Calculated properties

Calculations on a chemically disordered alloy of Mg₀.₇₅Mn₀.₂₅Te in P6₃mc, no. 186 with r2SCAN+rVV10 yield a V/N of 32.9 A^3/atom.
With HISS+SOC, we obtain for Li₂TlBiO₄ in I4̄2m, no. 121 a V/N of 13.0 A^3/atom.